NiAgSb4 (No. 14) / r2SCAN / worst-axis resistivity scaling figure of merit ρ_0 × λ 16.7 ×10⁻¹⁶ Ω m²
Ca6MgGa5 (No. 65) / r2SCAN / worst-axis resistivity scaling figure of merit ρ_0 × λ 22.9 ×10⁻¹⁶ Ω m²
CaLa4Y (No. 123) / r2SCAN / worst-axis resistivity scaling figure of merit ρ_0 × λ 96.0 ×10⁻¹⁶ Ω m²
Ga7Sn6 (R-3m) / r2SCAN / worst-axis resistivity scaling figure of merit ρ_0 × λ 15.2 ×10⁻¹⁶ Ω m²
IrZn4Ga (C2/c) / r2SCAN / worst-axis resistivity scaling figure of merit ρ_0 × λ 41.7 ×10⁻¹⁶ Ω m²
V3W2Si3 (No. 72) / r2SCAN / worst-axis resistivity scaling figure of merit ρ_0 × λ 22.9 ×10⁻¹⁶ Ω m²
ZrCoSi2 (No. 71) / r2SCAN / worst-axis resistivity scaling figure of merit ρ_0 × λ 30.6 ×10⁻¹⁶ Ω m²
HfZr2Co (Cmcm) / r2SCAN / worst-axis resistivity scaling figure of merit ρ_0 × λ 52.9 ×10⁻¹⁶ Ω m²